DFT results

With r2SCAN, we obtain for tetragonal Pt6ScSn (P4/mmm) a density of states at the Fermi level of 0.52 per eV per atom.

Calculations on Ta3Si2 (P4/mbm) with anisotropic Eliashberg theory in r²SCAN yield an anisotropic Migdal–Eliashberg critical temperature Tc calculated with r²SCAN of 4.2 K.

Calculations on rhombohedral Ca3Ni7Pd2 (R-3m) with r2SCAN yield a formation energy of -0.20 eV atom⁻¹.

With HSE06+D3(BJ), we obtain for monoclinic O4V (C2/c) a computed minimum vertical band gap of 2.350 eV.

With r²SCAN+rVV10, we obtain for Fm-3m Co2MnSi(110) on Pmc21 AlInN2(100) [wurtzite (11-20)] a closest atomic contact across the interface of 1.79 Å and an interfacial dipole shift of 0.955 eV.

Calculations on Ti4Zn3Al2 (C2/m) with r2SCAN yield an ωp of 2.34 eV, a Fermi-surface rms average of vF of 2.60 ×10⁵ m/s, an interconnect figure of merit ρλ of 25.6 ×10⁻¹⁶ Ω m², a ħω_p,min of 1.54 eV, a maximum plasma frequency of 2.86 eV and a resistivity–mean free path product along the best axis of 17.1 ×10⁻¹⁶ Ω m².

Calculations on rhombohedral BiNa4O8Y3 (R-3m) with r2SCAN yield a mean net atomic charge of Na from Bader analysis of 0.87 e, a mean net atomic charge of Y from Bader analysis of 2.16 e, a mean net atomic charge of Bi from Bader analysis of 1.77 e and a mean net atomic charge of O from Bader analysis of -1.46 e.

Calculations on fcc krypton (Fm-3m) with rSCAN yield a computed band gap of 8.01 eV. Experimentally, it has a band gap of 11.7 eV (solid, from Wannier series limit, n=2 and 3 lines, optical exciton series).

With HSE06, we obtain for orthorhombic Na2NiO3 (Fddd) a computed smallest direct gap of 2.70 eV and a computed Eg (with SOC) of 2.52 eV.

Calculations on monoclinic Ga2O7Si2 (P21/c) with G₀W₀@r²SCAN (with r²SCAN's spin-orbit coupling added) yield a computed minimum direct band gap (G0W0+SOC) of 7.17 eV and a computed Eg,dir − Eg (G0W0+SOC) of 0.11 eV.

Calculations on tetragonal Ag2Cu2O3 (I41/amd) with HSE06 yield a magnitude of the largest Cu magnetic moment within atomic spheres of 0.70 μB and a magnitude of the largest O magnetic moment within atomic spheres of 0.12 μB.

With r²SCAN+U+rVV10, we obtain for monoclinic MnSO3·3H2O (P21/c) an in-plane me* of 9.2 m₀, a m*_DOS (electrons) of 7.6 m₀, a Nc at 300 K of 5.3e+20 cm^-3, an energy separation to the next conduction band of the same spin of 0.00 eV, an effective mass of holes of 19 m₀ and a hole effective mass parallel to the layers of 14 m₀.